amorphous Sb11Te50Se39
functional: r2SCAN+rVV10
remark: a learned potential made the glass
harmonic c_V at 500 K: 0.229 kJ/(kg K)
harmonic c_V at 600 K: 0.229 kJ/(kg K)

silver(I) iodate (R3m, rhombohedral)
functional: r²SCAN
lowest optical phonon frequency at Γ (imaginary shown as negative): -73.70 1/cm
⟨ε_∞⟩: 4.065
directionally averaged long-wavelength refractive index: 2.016
birefringence Δn (n_e − n_o): -0.162